rocksalt barium sulphide (#225), at 300 K
functional: r2SCAN+rVV10
phonon frequency below which 50% of the heat is carried: 35 1/cm
phonon frequency below which 90% of the heat is carried: 89 1/cm

O5Si2Sr (#64), at 300 K
functional: r²SCAN
phonon frequency below which 50% of the heat is carried: 89 1/cm
phonon frequency below which 90% of the heat is carried: 354 1/cm

CrGeMn2S6 (#146), at 300 K
functional: r²SCAN
phonon frequency below which 50% of the heat is carried: 57 1/cm
phonon frequency below which 90% of the heat is carried: 146 1/cm

CrCuS3Sr (#63), at 300 K
functional: r²SCAN
phonon frequency below which 50% of the heat is carried: 66 1/cm
phonon frequency below which 90% of the heat is carried: 167 1/cm

LiNbO3-type manganese metastannate, at 300 K
functional: r2SCAN+U
phonon frequency below which 50% of the heat is carried: 65 1/cm
phonon frequency below which 90% of the heat is carried: 179 1/cm

ordered Mg0.75Hg0.25S (#31), at 300 K
functional: r²SCAN
phonon frequency below which 50% of the heat is carried: 31 1/cm
phonon frequency below which 90% of the heat is carried: 159 1/cm

scheelite strontium tungstate, at 300 K
functional: r²SCAN
phonon frequency below which 50% of the heat is carried: 48 1/cm
phonon frequency below which 90% of the heat is carried: 214 1/cm

Bi2SrTe4 (#166), at 300 K
functional: r2SCAN+rVV10
phonon frequency below which 50% of the heat is carried: 30 1/cm
phonon frequency below which 90% of the heat is carried: 71 1/cm

Ba2La2NiTe2O12 (R-3), at 300 K
functional: r2SCAN+U
phonon frequency below which 50% of the heat is carried: 52 1/cm
phonon frequency below which 90% of the heat is carried: 109 1/cm

magnesium pyrovanadate (Mg2V2O7) (#15), at 300 K
functional: r²SCAN
phonon frequency below which 50% of the heat is carried: 64 1/cm
phonon frequency below which 90% of the heat is carried: 297 1/cm

Bi2FeHf2Pt (#122), at 300 K
functional: r²SCAN
phonon frequency below which 50% of the heat is carried: 47 1/cm
phonon frequency below which 90% of the heat is carried: 107 1/cm

CrO6PrTe (#163), at 300 K
functional: r2SCAN+U
phonon frequency below which 50% of the heat is carried: 73 1/cm
phonon frequency below which 90% of the heat is carried: 293 1/cm

CaFe2O4-type strontium indate, at 600 K
functional: r²SCAN
phonon frequency below which 50% of the heat is carried: 73 1/cm
phonon frequency below which 90% of the heat is carried: 169 1/cm

O7Pd2Y2 (#227), at 300 K
functional: r²SCAN
phonon frequency below which 50% of the heat is carried: 61 1/cm
phonon frequency below which 90% of the heat is carried: 167 1/cm

F7GeIn (#4), at 300 K
functional: r²SCAN
phonon frequency below which 50% of the heat is carried: 61 1/cm
phonon frequency below which 90% of the heat is carried: 331 1/cm

Bi2Ge3O9 (P63/m), at 300 K
functional: r²SCAN
phonon frequency below which 50% of the heat is carried: 36 1/cm
phonon frequency below which 90% of the heat is carried: 259 1/cm

Au3Lu3Sb4 (#220), at 300 K
functional: r²SCAN
phonon frequency below which 50% of the heat is carried: 24 1/cm
phonon frequency below which 90% of the heat is carried: 72 1/cm

FeGeHfRu (#216), at 300 K
functional: r²SCAN
phonon frequency below which 50% of the heat is carried: 90 1/cm
phonon frequency below which 90% of the heat is carried: 199 1/cm

gamma-Fe2O6W, at 600 K
functional: r2SCAN+U
phonon frequency below which 50% of the heat is carried: 67 1/cm
phonon frequency below which 90% of the heat is carried: 229 1/cm

Mg2NiO3 (#164), at 600 K
functional: r2SCAN+U
phonon frequency below which 50% of the heat is carried: 135 1/cm
phonon frequency below which 90% of the heat is carried: 371 1/cm

tin tetraborate (SnB4O7) (#31), at 600 K
functional: r²SCAN
phonon frequency below which 50% of the heat is carried: 267 1/cm
phonon frequency below which 90% of the heat is carried: 673 1/cm

ordered BeSn0.5Si0.5P2 (#82), at 600 K
functional: r²SCAN
phonon frequency below which 50% of the heat is carried: 60 1/cm
phonon frequency below which 90% of the heat is carried: 176 1/cm

holmia (Ho2O3) (#12), at 300 K
functional: r²SCAN
phonon frequency below which 50% of the heat is carried: 52 1/cm
phonon frequency below which 90% of the heat is carried: 172 1/cm

Mn2P2Sr (#139), at 600 K
functional: r²SCAN
phonon frequency below which 50% of the heat is carried: 68 1/cm
phonon frequency below which 90% of the heat is carried: 163 1/cm

iron cobaltite (Co2FeO4) (#74), at 600 K
functional: r2SCAN+U
phonon frequency below which 50% of the heat is carried: 75 1/cm
phonon frequency below which 90% of the heat is carried: 208 1/cm

Ba3In2P4 (#58), at 300 K
functional: r2SCAN+rVV10
phonon frequency below which 50% of the heat is carried: 38 1/cm
phonon frequency below which 90% of the heat is carried: 90 1/cm

AgSc5Te8 (#216), at 300 K
functional: r2SCAN+rVV10
phonon frequency below which 50% of the heat is carried: 23 1/cm
phonon frequency below which 90% of the heat is carried: 66 1/cm

Ca5Ta4O15 (P-3c1), at 600 K
functional: r²SCAN
phonon frequency below which 50% of the heat is carried: 54 1/cm
phonon frequency below which 90% of the heat is carried: 245 1/cm

tetrataenite (FeNi), at 600 K
functional: r²SCAN
phonon frequency below which 50% of the heat is carried: 168 1/cm
phonon frequency below which 90% of the heat is carried: 237 1/cm

Ruddlesden-Popper distrontium iridium tetroxide, at 300 K
functional: r²SCAN
phonon frequency below which 50% of the heat is carried: 64 1/cm
phonon frequency below which 90% of the heat is carried: 184 1/cm

Ca2InLaSe4 (#10), at 300 K
functional: r2SCAN+rVV10
remark: These force constants put the top of the spectrum at 230 cm⁻¹, where frozen waves give 243, so the fit is doubtful
phonon frequency below which 50% of the heat is carried: 43 1/cm
phonon frequency below which 90% of the heat is carried: 112 1/cm

BaS2Se (#113), at 600 K
functional: r2SCAN+rVV10
phonon frequency below which 50% of the heat is carried: 41 1/cm
phonon frequency below which 90% of the heat is carried: 85 1/cm